First-principles data

At the r2SCAN level, TlSr2TaO6 in P21/c, #14 shows an electric field gradient (EFG) V_zz at thallium nuclei of -3.16 ×10²¹ V/m², an EFG asymmetry parameter η at the Tl site of 0.99, an electric field gradient (EFG) V_zz at strontium nuclei of -4.76 ×10²¹ V/m², an EFG asymmetry parameter η at the Sr site of 0.23, a magnitude of the Sr quadrupole coupling constant of 35.1 MHz and a maximum strontium nuclear quadrupole resonance (NQR) frequency of 5.82 MHz. According to r2SCAN, Zn2GaAl2 in C2/m, #12 has a R at λ = 450 nm of 88 %, a R at λ = 550 nm of 88 %, a R at λ = 633 nm of 87 % and a R at λ = 650 nm of 87 %. At the r2SCAN level, Ca2VPt4Ge3 in P-4m2, #115 shows a volume of 18.4 A^3/atom. At the PBEsol level, HgBe3S2Te2 in P3m1, #156 shows a volume of 20.8 A^3/atom. According to HSE06, Ta2RuRh in Fm-3m, #225 (remark: doubtful: it includes the strain energy of another functional's geometry) has a formation energy of -0.36 eV atom⁻¹. According to HSE06 with spin–orbit coupling, mobile electrons in Zn4P6N12Te in I-43m, #217 has a thermopower S with 1e+18 carriers/cm³ at 600 K of -670 μV/K, a thermopower S with 1e+19 carriers/cm³ at 600 K of -472 μV/K, a thermopower S with 1e+20 carriers/cm³ at 600 K of -277 μV/K and a thermopower S with 1e+21 carriers/cm³ at 600 K of -109 μV/K. According to r2SCAN, Pb6S5Se in P-3m1 has a min. optical phonon freq. at Γ (imag. as negative) of 23.91 cm^-1. At the r2SCAN level, BaCo2GeAs in I4mm (remark: The state that began with all its spins parallel has moments of quite other sizes, and lies 30 meV per spin above this order in r2SCAN, which is far less than in the model. So its spins don't follow the model, and none of these values can be relied on) shows an asymptotic Curie temperature of -440 K. At the r2SCAN+rVV10 level, the AgCuInGaTe4(101) surface in I-4, #82 (top layer Ag, then Te, from the bulk band edges) shows a surface EA of 4.30 eV. At the HSE06 with spin–orbit coupling level, p-type carriers in BaCa2MgSi2O8 in P-3, #147 (remark: The holes are so heavy that they may hop rather than move in bands, which the calculation assumes) shows a peak thermoelectric power factor per relaxation time at 300 K of 16 ×10¹⁰ W/(m K² s), a peak thermoelectric power factor per relaxation time at 600 K of 20 ×10¹⁰ W/(m K² s) and a peak thermoelectric power factor per relaxation time at 900 K of 21 ×10¹⁰ W/(m K² s). According to r2SCAN, Na2Si2S5 in Cmcm, #63 (at 300 K) has a frequency ω at which the normalized cumulative κ_L of 100 nm grains reaches 50% of 31 cm^-1 and a frequency ω at which the normalized cumulative κ_L of 100 nm grains reaches 90% of 150 cm^-1. According to PBEsol, Ti2VTe4 in P-1 (+1.6% biaxial strain in the (001) plane) has a lattice parameter a of 3.759 angstrom, a b-axis length of 6.911 angstrom, a unit-cell edge length c of 7.282 angstrom, a calculated density of 6.771 g/cc, an average nearest-neighbor distance ⟨d_NN⟩ of 2.710 angstrom and a minimum distance from Ti to its nearest neighbors of 2.696 angstrom. At the r2SCAN+U+rVV10 level, Tl2MgMnBr6 in P21/c, #14 shows an electric field gradient (EFG) V_zz at manganese nuclei of -0.39 ×10²¹ V/m², an EFG asymmetry parameter η at the Mn site of 0.61, a magnitude of the Mn quadrupole coupling constant of 3.15 MHz and a maximum manganese nuclear quadrupole resonance (NQR) frequency of 0.888 MHz. According to HSE06 with spin–orbit coupling, electrons in Sr2P2O7 in Pnma has a thermopower S with 1e+18 carriers/cm³ at 300 K of -406 μV/K, a thermopower S with 1e+19 carriers/cm³ at 300 K of -215 μV/K and a thermopower S with 1e+20 carriers/cm³ at 300 K of -70 μV/K. According to r2SCAN, MgTa2S4 in Imm2 has an energy above the hull (EAH) of 50 meV/atom, a cohesive energy of the solid of 5.54 eV atom⁻¹, a calculated density of 6.66 g/cc and an E_form (SOC) of -1.323 eV atom⁻¹. According to r2SCAN with HSE06 band edges, the Mg_Ca defect in collinsite (Ca2Mg(PO4)2·2H2O) (remark: further charges may be stable) has a (+/0) thermodynamic transition level above the valence band edge of 1.31 eV, a (+/0) thermodynamic transition level below the conduction band edge of 6.16 eV and a (0/2-) thermodynamic transition level above the valence band edge of 7.32 eV. According to r2SCAN, the (110) surface of Y2Sc3 in I4/mmm (4.8 Å film) has a D(E) averaged from about 0.2 eV below to about 0.2 eV above E_F of 2.936 states/eV per atom. According to r2SCAN+rVV10, Gd2SiBr2 in P-3m1 has an in-plane electron effective mass m*_ab of 0.25 m₀ and a m_e*[001] of 1.2 m₀. At the HSE06 with spin–orbit coupling level, p-type carriers in Ag2Ga2Te3S in C2, #5 shows a peak thermoelectric power factor per relaxation time at 300 K of 6.4 ×10¹⁰ W/(m K² s), a peak thermoelectric power factor per relaxation time at 600 K of 21 ×10¹⁰ W/(m K² s) and a peak thermoelectric power factor per relaxation time at 900 K of 33 ×10¹⁰ W/(m K² s). At the r2SCAN+U+rVV10 level, Cu3Ni(OH)6Cl2 in R-3m, #166 shows a bipolar splitting of 0.00 eV. At the r2SCAN level, CaTa4O11 in P6322 (remark: signs depend on the cell's orientation) shows an ionic Pockels coefficient r41 of -0.66 pm/V. According to r2SCAN, Ru2ZrAl in P4/mmm, #123 has an electric field gradient (EFG) V_zz at ruthenium nuclei of -2.51 ×10²¹ V/m², an EFG asymmetry parameter η at the Ru site of 0.00, a magnitude of the Ru quadrupole coupling constant of 27.9 MHz, a maximum ruthenium nuclear quadrupole resonance (NQR) frequency of 8.38 MHz, an electric field gradient (EFG) V_zz at zirconium nuclei of -1.39 ×10²¹ V/m² and an EFG asymmetry parameter η at the Zr site of 0.00. According to r2SCAN+rVV10 and r2SCAN, InGeSe3 in P-31m, #162 has a position of the strongest infrared absorption band of 283 cm^-1, a highest infrared intensity among the vibrational modes of 315 km/mol, a total IR intensity of 929 km/mol and a highest polar longitudinal optical phonon frequency of 297 cm^-1. According to r2SCAN, La5Gd3O12 in P1, #1 has a calculated bandgap energy of 3.96 eV. At the r2SCAN+rVV10 level, NaTl3Np2Te6 in C2/m, #12 shows a Np-projected spin moment magnitude from a calculation with spin-orbit coupling of 3.16 μ_B. According to r2SCAN, Ti3Mn4P4 in Immm, #71 has a formation energy of -0.89 eV atom⁻¹. At the HSE06 level, ZrTa3Pt2Ge4 in Cm, #8 (-0.5% uniaxial strain along [001]) shows a calculated bandgap energy of 0.00 eV. According to r2SCAN+rVV10, MgGaAlSe4 in I-4, #82 has an energy above the hull (EAH) of 1 meV/atom, a cohesive energy of the solid of 3.81 eV atom⁻¹ and a calculated density of 4.13 g/cc. According to r2SCAN, BaPbCr2O8 in C2/m, #12 has an average Bader volume of Ba of 25.5 Å3, an average Bader volume of Pb of 21.6 Å3, an average Bader volume of Cr of 7.3 Å3 and an average Bader volume of O of 17.4 Å3. According to r2SCAN, ThCoGe in Cmcm, #63 has a n(Ge 4s) per atom summed over filled states of 1.3, an occupied Ge 4s band center relative to the Fermi level of -8.78 eV, a n(Ge 4p) per atom summed over filled states of 3.0 and an occupied Ge 4p band center relative to the Fermi level of -2.68 eV. At the r2SCAN level, Ta8Fe in R-3, #148 shows a B_0 of 195 GPa. According to r2SCAN+rVV10 with HSE06 band edges, the cubic ZrW2(100)/cubic MnS(100) interface (remark: this method failed a lab check: a barrier's change between two metals on one substrate) has a Schottky barrier height for electrons of 1.40 eV and a Schottky barrier height for holes of 1.42 eV.